Compound	Symmetry	Method	Remark	Result
B33 ZrNi	-	SevenNet-0 (machine-learned potential)	-	unit cell volume (8 atoms) 134.3 Å³; volume per atom 16.79 Å³
KInO$_2$	R$\bar{3}$m	MS-PBEl	-	volume of the conventional unit cell (hexagonal axes) 180.9 Å³; number of formula units Z 3; volume per atom 15.07 Å³
B2 ReAl	-	LDA	-	volume of the conventional unit cell 27.41 Å³; number of atoms in the cell 2
PtPd2Ga	Fmmm	GGA-PBEsol	-	volume of the unit cell (Z = 8) 465.8 Å³
La$_2$Co$_2$Sn	Cmmm	r²SCAN	-	cell volume V 237.6 Å³; number of formula units Z 2; volume per atom 23.76 Å³
YScGa$_2$N$_4$	P2/m	SevenNet-l3i5 (machine-learned potential)	-	unit-cell volume 92.34 Å³; number of atoms in the cell 8
V$_2$FePt$_5$	Cmmm	GGA-PBEsol	doubtful	unit cell volume (Z = 2) 223.9 Å³; volume per atom 13.99 Å³
Cd4SnSeTe4	R3m	GGA-PBEsol	-	unit-cell volume (hexagonal axes, Z = 3) 805.1 Å³; volume per atom 26.84 Å³